DFT results

crystal; space group; case; method; result; measured
ZrNbN; No. 156; -; r2SCAN; "lowest zone-center optical phonon frequency (negative if imaginary) 136.1 1/cm; phonon-induced electrical resistivity parallel to the basal plane at 300 K 35.85 uOhm cm; phonon-limited resistivity along the c axis at 300 K 22.80 uOhm cm; electron-phonon coupling strength λ 0.262; electron MFP at 300 K 9.601 nm"; -
Hg2SSe; P3m1; -; Stillinger-Weber (force field); lowest zone-center optical phonon frequency (negative if imaginary) 49.95 1/cm; -
Ta3NbC4; P4/mmm; -; PBEsol; "lowest zone-center optical phonon frequency (negative if imaginary) 116.3 1/cm; phonon-induced electrical resistivity parallel to the basal plane at 300 K 16.19 uOhm cm; phonon-limited resistivity along the c axis at 300 K 17.50 uOhm cm; electron-phonon coupling strength λ 0.777; electron MFP at 300 K 4.450 nm"; -
cadmium thiogallate (CdGa2S4); No. 227; lattice fixed to that of CdAl2S4; PBEsol; "lowest zone-center optical phonon frequency (negative if imaginary) 67.39 1/cm; average electronic part of the relative permittivity 7.821; long-wavelength index of refraction (isotropic average) 2.797; birefringence (n_e − n_o) 0.000"; unstrained CdGa2S4 (I-4): electronic permittivity 6.2 (along c, 300 K), refractive index 2.3 (single crystal, at 500 nm, in the basal plane)
ZnO; P42/mnm; +1% uniaxial strain along [001]; PBE; lowest zone-center optical phonon frequency (negative if imaginary) 53.79 1/cm; -
Cu2MoRu; No. 123; -; PBEsol; "lowest zone-center optical phonon frequency (negative if imaginary) 113.4 1/cm; phonon-induced electrical resistivity parallel to the basal plane at 300 K 11.33 uOhm cm; phonon-limited resistivity along the c axis at 300 K 90.89 uOhm cm; electron-phonon coupling strength λ 0.591; electron MFP at 300 K 5.497 nm"; -
WVN; P4/nmm; -; PET-OMAD-S (machine-learned potential); lowest zone-center optical phonon frequency (negative if imaginary) 112.4 1/cm; -
NiRu2Al; No. 216; -; PBEsol; lowest zone-center optical phonon frequency (negative if imaginary) 118.0 1/cm; -
Nb3Ru2Al; No. 123; -; PET-OMat-S (machine-learned potential); lowest zone-center optical phonon frequency (negative if imaginary) 83.83 1/cm; -
ScAlN2; P4/nmm; -; PBEsol; lowest zone-center optical phonon frequency (negative if imaginary) 169.0 1/cm; -
SbBP2; No. 164; -; r2SCAN+rVV10; lowest zone-center optical phonon frequency (negative if imaginary) -65.96 1/cm; -
GaAl2NSb2; No. 8; -; PBEsol; lowest zone-center optical phonon frequency (negative if imaginary) 49.05 1/cm; -
TiIrAl; No. 107; -; r2SCAN; lowest zone-center optical phonon frequency (negative if imaginary) 181.9 1/cm; -
NaTlO2; No. 166; (0001) plane strained biaxially by -3%; PBEsol; "lowest zone-center optical phonon frequency (negative if imaginary) 140.7 1/cm; directionally averaged lattice thermal conductivity κ_L at 300 K 6.857 W/m-K; κ_L (⊥ c, 300 K) 7.955 W/m-K; lattice thermal conductivity in the c direction at 300 K 4.659 W/m-K; directionally averaged lattice thermal conductivity at 300 K without isotope scattering 6.868 W/m-K"; -
ordered W0.625Mo0.375; No. 155; -; EAM (force field); lowest zone-center optical phonon frequency (negative if imaginary) 108.3 1/cm; -
B2 RuGa; -; (110) plane strained biaxially by +2%, remaining dimensions unchanged; PBEsol; "lowest zone-center optical phonon frequency (negative if imaginary) 189.2 1/cm; electron-phonon coupling strength λ 0.740; electron MFP at 300 K 4.353 nm"; -
PtNiAl3; No. 156; -; PET-OMat-S (machine-learned potential); lowest zone-center optical phonon frequency (negative if imaginary) 142.1 1/cm; -
Cd2ZnS3; No. 119; -; PBE; lowest zone-center optical phonon frequency (negative if imaginary) 50.77 1/cm; -
Ag2Ga3; No. 164; -; r2SCAN; lowest zone-center optical phonon frequency (negative if imaginary) 43.52 1/cm; -
WMoCuAl5; P4/mmm; -; PET-OMat-S (machine-learned potential); lowest zone-center optical phonon frequency (negative if imaginary) 92.37 1/cm; -
lithium nitrate (LiNO3); No. 167; (0001) plane strained biaxially by +2.4%; PBEsol; lowest zone-center optical phonon frequency (negative if imaginary) 122.0 1/cm; -
wurtzite AlN; P63mc; at 3 GPa; PBEsol; "lowest zone-center optical phonon frequency (negative if imaginary) 235.3 1/cm; directionally averaged lattice thermal conductivity κ_L at 300 K 342.4 W/m-K; κ_L (⊥ c, 300 K) 354.6 W/m-K; lattice thermal conductivity in the c direction at 300 K 318.0 W/m-K; directionally averaged lattice thermal conductivity at 300 K without isotope scattering 342.8 W/m-K"; AlN (P63mc) at ambient pressure: thermal conductivity 285 W/(m K) (300 K), thermal conductivity 180 W/(m K) (substrate ceramic), thermal conductivity 170 W/(m K) (manufacturer's data)
KCuTe; P4/nmm; -; PET-OMAD-S (machine-learned potential); lowest zone-center optical phonon frequency (negative if imaginary) -27.21 1/cm; -
SnGe4C; No. 119; -; PET-OMAD-S (machine-learned potential); lowest zone-center optical phonon frequency (negative if imaginary) 54.36 1/cm; -
wurtzite zinc selenide; No. 186; -; PBEsol; "lowest zone-center optical phonon frequency (negative if imaginary) 54.66 1/cm; directionally averaged lattice thermal conductivity κ_L at 300 K 16.64 W/m-K; κ_L (⊥ c, 300 K) 16.49 W/m-K; lattice thermal conductivity in the c direction at 300 K 16.95 W/m-K; directionally averaged lattice thermal conductivity at 300 K without isotope scattering 17.39 W/m-K"; "ZnSe (F-43m): thermal conductivity 18 W/(m K) (polycrystal, CVD), thermal conductivity 0.19 W/(cm K) (300 K, lattice part); ZnSe (cubic, F-43m): thermal conductivity 18 W/(m K) (single crystal)"
ordered Nb0.25Ta0.75; No. 123; -; r2SCAN; lowest zone-center optical phonon frequency (negative if imaginary) 97.80 1/cm; -
rock-salt titanium nitride; No. 225; +2.4% strain along [111], no Poisson relaxation; PBEsol; "lowest zone-center optical phonon frequency (negative if imaginary) 503.7 1/cm; phonon-induced electrical resistivity parallel to the basal plane at 300 K 15.86 uOhm cm; phonon-limited resistivity along the c axis at 300 K 16.77 uOhm cm; electron-phonon coupling strength λ 0.716; electron MFP at 300 K 3.877 nm"; unstrained TiN (Fm-3m): resistivity 25 μΩ cm (bulk)
2H-CuScO2; P63/mmc; -; PBEsol; "lowest zone-center optical phonon frequency (negative if imaginary) 51.80 1/cm; directionally averaged lattice thermal conductivity κ_L at 300 K 16.18 W/m-K; κ_L (⊥ c, 300 K) 14.30 W/m-K; lattice thermal conductivity in the c direction at 300 K 19.94 W/m-K; directionally averaged lattice thermal conductivity at 300 K without isotope scattering 16.43 W/m-K"; -
TaNb2; I4/mmm; -; r2SCAN; lowest zone-center optical phonon frequency (negative if imaginary) 148.9 1/cm; -
Ta3InC; No. 221; -; PBEsol; lowest zone-center optical phonon frequency (negative if imaginary) 117.8 1/cm; -
AlB2-type zirconium diboride; -; (11-20) plane strained biaxially by -0.8%; PBEsol; "lowest zone-center optical phonon frequency (negative if imaginary) 467.0 1/cm; electron-phonon coupling strength λ 0.113; electron MFP at 300 K 53.30 nm"; -
marcasite ruthenium diphosphide; -; -; LDA; lowest zone-center optical phonon frequency (negative if imaginary) 193.4 1/cm; -